Simulation summary

When rock-salt mercuric selenide is calculated with DFT (PBEsol), the volume of the conventional unit cell (8 atoms) is 183.4 Å³.